Calculated properties

When monoclinic Sr₃Cu₄Al₂ (C2/m, no. 12) is calculated with r2SCAN, the nearest neighbours (Cu–Al) is 2.46 Å and the nearest neighbours (Sr–Cu) is 3.02 Å.